Computed values

RbBa₂BiO₅ [Immm, orthorhombic] by r2SCAN shifted to the HSE06 gap => onset of direct absorption at 1 per μm 3.27 eV, calculated onset above band gap 0.37 eV, onset of direct absorption at 10 per μm 3.70 eV, direct absorption at 589 nm 0.00 per μm, efficiency of an ideal solar cell 0.5 μm thick by direct absorption 2.4 %
Y2Cu2Al3 [C2/m] by r²SCAN => unscreened plasma energy of free electrons 3.68 eV, least unscreened plasma energy over polarisations 2.94 eV, lowest plasmon 13.97 eV, plasmonic quality −ε1/ε2 at 633 nm 0.17, sunlight absorbed by an opaque piece 40 %, daylight through a 10 nm film 25 %
La₅Ru₃Al₂ [I2₁3, cubic], isolated As solute atom by r²SCAN (remark: it replaces Al) => heat of solution at saturation 0.98 eV, change of volume -3.8 Å³ per solute atom
TiTaRu₂Si₄ [P4mm, tetragonal] by PET-OMat-S (machine-learned potential) => formation energy -0.40 eV per atom
AgCuGeSe₃ [Cc, monoclinic], F-for-Se substitution (F_{Se}), 4a site at x = 0.4, y = 0.25, z = 0.1, growth conditions giving the lowest defect formation energy by r2SCAN with HSE06 band edges (remark: further charges may be stable) => formation energy with Fermi level at valence band top (charge +1) 0.55 eV, formation energy with Fermi level at valence band top (charge -1) 1.82 eV
Sr₄GaP [Cmmm, orthorhombic] by r²SCAN => field gradient Vzz (Ga) 4.45 ×10²¹ V/m², field gradient's asymmetry (Ga) 0.23, quadrupole coupling size (Ga) 18.4 MHz, highest NQR line (Ga) 9.27 MHz
14H-SiC [P3m1, trigonal] by r²SCAN => r2SCAN gap without the coupling 2.17 eV; vs measured: SiC (4H, P63mc): band gap = 3.2 eV (indirect)
stannite-type Ag₂ZnSnS₄, biaxial ε∥ = -1%, (110) plane by PET-OMAD-S (machine-learned potential) (remark: without LO-TO splitting) => highest zone-center phonon 331 cm⁻¹
CaY₅Ag₄ [P4/mmm, tetragonal] by r²SCAN => shear modulus 25.6 GPa, Young's modulus 66.3 GPa, Poisson ratio 0.29, density 5.70 g/cm³, hydrostatic bulk modulus 53.6 GPa, universal anisotropy index 0.06
CaNdAlO₄ (010) surface [Cmcm, orthorhombic] by r2SCAN+rVV10 => surface energy 1.35 J/m²
CuCrZrS4 [P2] by r²SCAN => electron density of states mass 1.6 m_e, effective density of conduction states at 300 K 4.9e+19 per cm³, distance to the next conduction band of its spin 0.06 eV, hole mass 1.3 m_e, hole density of states mass 2.0 m_e, effective density of valence states at 300 K 7.4e+19 per cm³
Y₃Pt₂Ga₇ [Cmmm, orthorhombic] by r²SCAN => mean Bader basin volume (Y) 15.9 Å³, mean Bader basin volume (Pt) 26.0 Å³, mean Bader basin volume (Ga) 19.0 Å³
Pd2Cu6Ge [C2/m] by r²SCAN => quadrupole coupling size (Ge) 50.3 MHz, highest NQR line (Ge) 8.19 MHz
Cs₃SbBr₆ [Fm3̄m, cubic] by r²SCAN => density 3.555 g/cm³, mean distance to the nearest neighbour 3.164 Å, lattice constant a 12.32 Å, mean distance from the Sb site to its 6 nearest neighbours 2.793 Å
RhTe₆I₃ [R3̄c, rhombohedral], O-for-I substitution (O_{I}), Δμ from equilibrium with the host's decomposition products by r2SCAN+rVV10 with HSE06 band edges (remark: further charges may be stable) => formation energy with Fermi level at valence band top (charge +1) 1.98 eV, formation energy with Fermi level at valence band top (charge 0) 1.56 eV, formation energy with Fermi level at valence band top (charge -1) 1.95 eV
CrB-type ScSi by revTPSS => magnetic moment 0.00 μB per atom
MnNi6Rh5 [Immm] by r²SCAN => volume 12.4 Å³ per atom
BaYZn₂Ge₂ (112̄0) surface [P3̄m1, trigonal], film thickness 6.4 Å by r²SCAN => density of states within about 0.2 eV of the Fermi level 0.428 states/eV per atom
BaCu₂P₄ [Fddd, orthorhombic] by r²SCAN => states at the Fermi level per eV per atom of its element (Ba 5d) 0.079, states at the Fermi level per eV per atom of its element (Cu 3d) 0.042, states at the Fermi level per eV per atom of its element (P 3p) 0.10
TaPO₅ [P4/nmm, tetragonal], P = 10 GPa by r²SCAN (remark: without LO-TO splitting) => highest zone-center phonon 1241 cm⁻¹
Ca2Si [Fm-3m], at 300 K by r²SCAN => median free path (heat carriers) 39 nm, median speed (heat carriers) 3.8 km/s, median lifetime (heat carriers) 9.4 ps
CsGdMo₂O₈ [P2/c, monoclinic] by r²SCAN => bulk modulus 38 GPa
CaCo₃(CO₃)₄ [P1, triclinic] by HSE => electronic permittivity 3.03, refractive index 1.74, birefringence 0.204, reflectance below the gap 0.073, electronic polarisability 19.9 Å³ per formula unit
ScPtIn [P6̄2m, hexagonal] by r²SCAN => bulk modulus 122 GPa